## CuSbSe3Sn (P21/m)
HSE06 + SOC results
intrinsic conductivity normalised by the relaxation time τ at 300 K: 1.4e-05 ×10¹⁸ per Ω m s
intrinsic conductivity normalised by the relaxation time τ at 600 K: 0.025 ×10¹⁸ per Ω m s
intrinsic conductivity normalised by the relaxation time τ at 900 K: 0.38 ×10¹⁸ per Ω m s

## BiS3Y (P21/m)
r2SCAN + SOC results
intrinsic conductivity normalised by the relaxation time τ at 900 K: 0.00070 ×10¹⁸ per Ω m s

## BiGeTe3 (C2/m)
r2SCAN + SOC results
remark: The undoped crystal's own electrons and holes change the coefficient by 10 μV/K or more up to 10²⁰ per cm³ at 300 K, up to 10²¹ at 600 K and up to 10²¹ at 900 K, and the second set's often at heavier doping and lower temperature too. Those values, of which some even have their sign reversed, hang on the overlap, and on giving electrons and holes the same relaxation time. r2SCAN can close a real gap. HSE06 gives these bands no gap
σ/τ (no doping, third principal direction, T = 600 K): 12 ×10¹⁸ per Ω m s

## Sc4GeTe4 (C2/m)
HSE06 + SOC results
intrinsic conductivity normalised by the relaxation time τ at 300 K: 27 ×10¹⁸ per Ω m s
intrinsic conductivity normalised by the relaxation time τ at 600 K: 29 ×10¹⁸ per Ω m s
intrinsic conductivity normalised by the relaxation time τ at 900 K: 33 ×10¹⁸ per Ω m s

## Ag5AsF2O4 (Amm2)
HSE06 + SOC results
intrinsic conductivity normalised by the relaxation time τ at 600 K: 0.00014 ×10¹⁸ per Ω m s
intrinsic conductivity normalised by the relaxation time τ at 900 K: 0.0094 ×10¹⁸ per Ω m s

## Li3NdSb2 (P-3m1)
r2SCAN + SOC results
remark: The undoped crystal's own electrons and holes change the coefficient by 10 μV/K or more up to 10¹⁹ per cm³ at 300 K, up to 10²⁰ at 600 K and up to 10²⁰ at 900 K, and the second set's often at heavier doping and lower temperature too. Those values, of which some even have their sign reversed, hang on the overlap, and on giving electrons and holes the same relaxation time. r2SCAN can close a real gap. In the DFT code and without spin-orbit coupling, HSE06 gives these bands a gap of 0.07 eV
a-axis electrical conductivity per relaxation time σ/τ of the undoped material at 300 K: 5.7 ×10¹⁸ per Ω m s
a-axis electrical conductivity per relaxation time σ/τ of the undoped material at 600 K: 8.6 ×10¹⁸ per Ω m s
a-axis electrical conductivity per relaxation time σ/τ of the undoped material at 900 K: 13 ×10¹⁸ per Ω m s
intrinsic c-axis conductivity per unit relaxation time (σc/τ) at T = 300 K: 10 ×10¹⁸ per Ω m s
intrinsic c-axis conductivity per unit relaxation time (σc/τ) at T = 600 K: 13 ×10¹⁸ per Ω m s
intrinsic c-axis conductivity per unit relaxation time (σc/τ) at T = 900 K: 16 ×10¹⁸ per Ω m s

## pseudocubic P4Si3 (P-43m)
HSE06 + SOC results
intrinsic conductivity normalised by the relaxation time τ at 600 K: 0.00079 ×10¹⁸ per Ω m s
intrinsic conductivity normalised by the relaxation time τ at 900 K: 0.042 ×10¹⁸ per Ω m s

## Sr3Ga2P4 (C2/c)
r2SCAN + SOC results
intrinsic electrical conductivity in the most conductive direction divided by the relaxation time at 900 K: 0.0015 ×10¹⁸ per Ω m s
electrical conductivity divided by relaxation time (undoped, second-best conducting axis, 900 K): 0.00083 ×10¹⁸ per Ω m s
σ/τ (no doping, third principal direction, T = 900 K): 0.00068 ×10¹⁸ per Ω m s

## B2CaIr2 (Fddd)
r2SCAN + SOC results
remark: The undoped crystal's own electrons and holes change the coefficient by 10 μV/K or more up to 10²¹ per cm³ at 300 K, up to 10²¹ at 600 K and up to 10²¹ at 900 K, and the second set's often at heavier doping and lower temperature too. Those values hang on the overlap, and on giving electrons and holes the same relaxation time. r2SCAN can close a real gap. HSE06 gives these bands no gap
intrinsic conductivity normalised by the relaxation time τ at 300 K: 110 ×10¹⁸ per Ω m s
intrinsic conductivity normalised by the relaxation time τ at 600 K: 120 ×10¹⁸ per Ω m s
intrinsic conductivity normalised by the relaxation time τ at 900 K: 120 ×10¹⁸ per Ω m s

## wurtzite CdTe (P63mc)
HSE06 + SOC results
intrinsic conductivity normalised by the relaxation time τ at 900 K: 0.0011 ×10¹⁸ per Ω m s

## AgNdPb (P63mc)
r2SCAN + SOC results
remark: The undoped crystal's own electrons and holes change the coefficient by 10 μV/K or more up to 10²⁰ per cm³ at 300 K, up to 10²⁰ at 600 K and up to 10²⁰ at 900 K, and the second set's often at heavier doping and lower temperature too. Those values, of which some even have their sign reversed, hang on the overlap, and on giving electrons and holes the same relaxation time. r2SCAN can close a real gap. In the DFT code and without spin-orbit coupling, HSE06 gives these bands no gap
intrinsic conductivity normalised by the relaxation time τ at 300 K: 44 ×10¹⁸ per Ω m s
intrinsic conductivity normalised by the relaxation time τ at 600 K: 44 ×10¹⁸ per Ω m s
intrinsic conductivity normalised by the relaxation time τ at 900 K: 47 ×10¹⁸ per Ω m s

## Mg3O11Ta6 (P-3m1)
HSE06 + SOC results
intrinsic conductivity normalised by the relaxation time τ at 600 K: 0.00010 ×10¹⁸ per Ω m s
intrinsic conductivity normalised by the relaxation time τ at 900 K: 0.0072 ×10¹⁸ per Ω m s

## AuGePr (P63mc)
r2SCAN + SOC results
remark: The undoped crystal's own electrons and holes change the coefficient by 10 μV/K or more up to 10²¹ per cm³ at 300 K, up to 10²¹ at 600 K and up to 10²¹ at 900 K, and the second set's often at heavier doping and lower temperature too. Those values, of which some even have their sign reversed, hang on the overlap, and on giving electrons and holes the same relaxation time. r2SCAN can close a real gap. In the DFT code and without spin-orbit coupling, HSE06 gives these bands no gap
a-axis electrical conductivity per relaxation time σ/τ of the undoped material at 300 K: 120 ×10¹⁸ per Ω m s
a-axis electrical conductivity per relaxation time σ/τ of the undoped material at 600 K: 120 ×10¹⁸ per Ω m s
a-axis electrical conductivity per relaxation time σ/τ of the undoped material at 900 K: 120 ×10¹⁸ per Ω m s
intrinsic c-axis conductivity per unit relaxation time (σc/τ) at T = 300 K: 42 ×10¹⁸ per Ω m s
intrinsic c-axis conductivity per unit relaxation time (σc/τ) at T = 600 K: 44 ×10¹⁸ per Ω m s
intrinsic c-axis conductivity per unit relaxation time (σc/τ) at T = 900 K: 48 ×10¹⁸ per Ω m s

## AsCd2Ge2P3 (C2)
HSE06 + SOC results
intrinsic electrical conductivity in the most conductive direction divided by the relaxation time at 900 K: 0.00094 ×10¹⁸ per Ω m s
electrical conductivity divided by relaxation time (undoped, second-best conducting axis, 900 K): 0.00082 ×10¹⁸ per Ω m s
σ/τ (no doping, third principal direction, T = 900 K): 0.00079 ×10¹⁸ per Ω m s

## wurtz-stannite Cu2MgSe4Si
r2SCAN + SOC results
a-axis electrical conductivity per relaxation time σ/τ of the undoped material at 900 K: 0.0018 ×10¹⁸ per Ω m s
relaxation-time-normalized electrical conductivity of the undoped crystal parallel to the b axis at 900 K: 0.0012 ×10¹⁸ per Ω m s
intrinsic c-axis conductivity per unit relaxation time (σc/τ) at T = 900 K: 0.0015 ×10¹⁸ per Ω m s

## Al2AsBi (I-42d)
HSE06 + SOC results
a-axis electrical conductivity per relaxation time σ/τ of the undoped material at 600 K: 7.7e-05 ×10¹⁸ per Ω m s
a-axis electrical conductivity per relaxation time σ/τ of the undoped material at 900 K: 0.0061 ×10¹⁸ per Ω m s
intrinsic c-axis conductivity per unit relaxation time (σc/τ) at T = 600 K: 7e-05 ×10¹⁸ per Ω m s
intrinsic c-axis conductivity per unit relaxation time (σc/τ) at T = 900 K: 0.0050 ×10¹⁸ per Ω m s